rhombohedral GaSiPN4 (R-3) was studied in first-order quasi-harmonic phonons in HSE06 (with r2SCAN's k-mesh correction), where its Reuss bound on the bulk modulus at 300 K calculated with the HSE06 hybrid functional equals 229.6 GPa, its mean linear thermal expansion coefficient from 300 to 1000 K calculated with HSE06 equals 2.9 10⁻⁶/K, its mean linear thermal expansivity α_V/3 at 300 K from HSE06 equals 1.5 10⁻⁶/K, its mode-averaged Gruneisen parameter ⟨γ⟩ from HSE06 at T = 300 K equals 0.46, its (∂P/∂T)_V at 300 K (HSE06) equals 1.00 MPa/K and its HSE06 volume at 300 K including vibrational effects equals 10.84 Å³ per atom.

Within r2SCAN + spin-orbit coupling, mobile electrons in orthorhombic ordered Mg0.5Zn0.5Se (Pna21) is found to have a (PF/τ)_max (300 K) of 1.7 ×10¹⁰ W/(m K² s), a (PF/τ)_max (600 K) of 4.7 ×10¹⁰ W/(m K² s) and a (PF/τ)_max (900 K) of 8.5 ×10¹⁰ W/(m K² s).

Within r2SCAN+rVV10, triclinic C20H28N8Na2NiO6 (P-1) is found to have a layer exfoliation energy of 11.7 meV/Å², an E_exf per atom of 15 meV/atom, a monolayer ionization energy of 4.63 eV and a monolayer EA of 1.65 eV.

cubic CaLuZn4 (F-43m) was studied in hybrid DFT (HSE06), where its theoretical energy band gap equals 0.0 eV.

Within DFT (r2SCAN), Y4MnOSe6 (P63mc) (at 300 K) is found to have a cubic anharmonicity of the forces at classical thermal amplitudes as a percentage of the harmonic term of 17, a four-phonon scattering as a percentage of all scattering of heat-carrying phonons of 19 and a wave-like tunneling share of κ_L in percent of 50.

a film of orthorhombic VB (010) on wurtz-stannite Cu2MgSiS4 (010) was studied in r2SCAN+rVV10 with HSE06 band edges (remark: this method failed a lab check: a barrier's change between two metals on one substrate), where its n-type Schottky barrier equals 1.70 eV and its p-type Schottky barrier equals 1.41 eV.

Within r2SCAN+rVV10, amorphous Te0.53Sb0.27As0.2 (remark: a learned potential made the glass) is found to have a density d of 5.70 g/cm^3.

Within r2SCAN+rVV10, a substitutionally disordered alloy of GaP0.622Sb0.378 (F-43m) is found to have an enthalpy of mixing of 54.2 meV/atom, an interaction parameter Ω of 0.461 eV per shared site, a ρ_calc of 4.89 g/cm^3 and a (V − V_Vegard)/V_Vegard of -0.3 %.

Within r2SCAN+rVV10, La2GeSe (P4/mmm) is found to have an abs. cross section per particle volume (small sphere in water, 400–700 nm) of 17 μm²/μm³ and an abs. cross section per particle volume (small sphere in water, 700–1350 nm) of 10 μm²/μm³.

cubic Co25Al4 (I-43m) was studied in DFT (r2SCAN), where its maximum local magnetic moment equals 1.86 μ_B, its μ_0M_s equals 1.55 T, its absolute value of the spin polarization at E_F equals 65 % and its ferromagnetic stabilization energy relative to the lowest competing magnetic order equals 17 meV per magnetic atom.

Within DFT (r2SCAN), orthorhombic MgCuZn (Imma) is found to have a number of 3d electrons per copper atom in filled states of 9.8, a band center ε_3d − E_F of occupied Cu states of -3.23 eV, a number of 3d electrons per zinc atom in filled states of 10 and a band center ε_3d − E_F of occupied Zn states of -7.62 eV.

Within DFT (r2SCAN), trigonal Li2AcRhH8 (P-3m1) is found to have an elastic tensor component C11 of 102 GPa, an elastic tensor component C12 of 24.2 GPa, an elastic tensor component C13 of 17.3 GPa, an elastic tensor component C33 of 152 GPa, an elastic tensor component C44 of 27.8 GPa and an elastic tensor component C14 of -0.4 GPa.

rhombohedral PbTa3(PO4)6 (R3) was studied in DFT (r2SCAN), where its enthalpy of formation equals -2.5 eV per atom.

Within DFT (r2SCAN), tetragonal HfAgZn4 (P4/mmm) is found to have a c-axis resistivity–mean free path product of 21.96 10⁻¹⁶ Ω m².

Within r2SCAN+rVV10, F-43m CdTe(100) on R-3m AgScO2(01-12) is found to have a work of separation (WoS) of 0.64 J m-2, a shortest interfacial contact distance of 2.26 Å and an interfacial dipole shift of 0.63 eV.

Within r2SCAN+rVV10, rhombohedral KNa2ScI6 (R3) is found to have a formation energy relative to the convex hull of 40 meV/atom, a crystal binding energy relative to isolated atoms of 3.07 eV per atom, a ρ_calc of 3.83 g/cm^3 and a formation energy with SOC of -1.446 eV per atom.

Within DFT (r2SCAN), monoclinic KLaP2S6 (P21/c) (600 K) is found to have a 50% quantile of the κ_L-weighted phonon frequency distribution for a 100 nm grain size of 34 cm^-1 and a 90% quantile of the κ_L-weighted phonon frequency distribution for a 100 nm grain size of 68 cm^-1.

tetragonal Ta5Rh4Pd (P4/mmm) was studied in PET-OMat-S (machine-learned potential), where its enthalpy of formation equals -0.4 eV per atom.

tetragonal Hf5NbSi4 (P4/m) was studied in DFT (r2SCAN), where its reflectivity at 450 nm equals 44 %, its reflectivity at 550 nm equals 48 %, its reflectivity at 633 nm equals 50 % and its reflectivity at 650 nm equals 51 %.

Tb2PtAl6Si4 (R-3m) was studied in DFT (r2SCAN), where its phonon cutoff energy equals 49 meV.

Within DFT (r2SCAN), rhombohedral BaCa2Ag2In2 (R-3m) is found to have an enthalpy of formation of -0.4 eV per atom.

Within hybrid DFT (HSE06), tetragonal Ba2NpMoO6 (I4/m) is found to have a theoretical energy band gap of 1.4 eV.

K3TcO3 (Cmcm) was studied in hybrid DFT (HSE06), where its theoretical smallest direct gap equals 3.21 eV.

The V_In defect in tetragonal ordered InAs0.5P0.5 (I-42d) (in the growth environment that most promotes this defect) was studied in r2SCAN+rVV10 with HSE06 band edges (remark: further charges may be stable), where its defect formation energy at the valence band maximum (q = +1) equals 2.16 eV, its defect formation energy at the valence band maximum (q = 0) equals 3.00 eV, its defect formation energy at the valence band maximum (q = -1) equals 3.87 eV, its defect formation energy at the valence band maximum (q = -2) equals 4.50 eV and its defect formation energy at the valence band maximum (q = -3) equals 5.17 eV.

Within r2SCAN+rVV10, WC-type ZrTe (10-10)/monoclinic CaGa4O7 (110) is found to have a shortest interfacial contact distance of 2.66 Å and an interfacial dipole shift of -0.45 eV.

Within DFT (r2SCAN), rhombohedral LiRuO3 (R3c) is found to have a theoretical energy band gap of 0.0 eV.

Within DFT (r2SCAN), trigonal Mn4FeGe3 (P-31m) is found to have a shear modulus of 59.9 GPa, a Young's modulus of elasticity of 152 GPa, a Poisson ratio of 0.27, a ρ_calc of 7.39 g/cm^3, a K of 108 GPa and a universal anisotropy index A^U of 0.62.

Within r2SCAN+rVV10, amorphous Ta44Ti30Si21La5 oxide (remark: a learned potential made the glass; this method failed its lab check; its conductivities tend to be low) is found to have a κ_AF at 300 K of 0.729 W/(m K) and a D_th at 300 K of 0.330 mm²/s.

Within HSE06 + spin-orbit coupling, monoclinic Sn3S4 (C2/m) is found to have an undoped thermopower at 600 K with ∇T along the direction of best electrical conduction of -274 μV/K, an undoped thermopower at 900 K with ∇T along the direction of best electrical conduction of -227 μV/K, an intrinsic Seebeck coefficient along the second most conductive axis at 600 K of -221 μV/K, an intrinsic Seebeck coefficient along the second most conductive axis at 900 K of -121 μV/K, an undoped Seebeck coefficient along the third-best conducting direction at 600 K of -140 μV/K and an undoped Seebeck coefficient along the third-best conducting direction at 900 K of -182 μV/K.

Within DFT (r2SCAN), orthorhombic V3WMn4 (Pmmm) is found to have a volume dependence of the magnetic moment, ∂ln m/∂ln V of 2.19 and a K of 103 GPa.

Sn4O(PO4)2 (P21/c) was studied in DFT (r2SCAN), where its conduction-band density-of-states effective mass equals 3.1 m_e, its N_C (300 K) equals 1.4e+20 cm^-3, its CB1–CB2 separation equals 0.00 eV, its effective mass of holes equals 3.1 m_e, its hole DOS effective mass equals 4.8 m_e and its effective density of states in the valence band at 300 K equals 2.6e+20 cm^-3.

Within DFT (r2SCAN), hexagonal ZrNi3Si2 (P6/mmm) is found to have an average atomic basin volume of zirconium from Bader analysis of 14.0 Å3, an average atomic basin volume of nickel from Bader analysis of 12.9 Å3 and an average atomic basin volume of silicon from Bader analysis of 12.3 Å3.